DFT results

Within r²SCAN, ordered Hf₀.₅Ti₀.₅V₂Mn₃ (#139) (remark: doubtful) is found to have a DOS within ~0.4 eV of EF of 0.654 states/eV per atom, a spin polarization near the Fermi level of -6.31 %, a highest Gamma-point phonon wavenumber of the calculated cell of 289.2 cm-1, a maximum spin magnetic moment on a single atom of 3.079 μ_B and a ΔE_mix vs. P4/mmm TiV₂Mn₃ and P4/mmm HfV₂Mn₃ of 2.555 meV per atom.